Compound, Space group, Theory, Cell volume V [Å³], Number of atoms in the cell
HfS8Zr3, P-4m2, SevenNet-0 (machine-learned potential), 248.4, 12